MACE-MPA-0 (machine-learned potential) gives InAl2AsSb2 (I-4m2) a volume of the unit cell of 351.1 Å³ and a number of atoms in the cell of 12.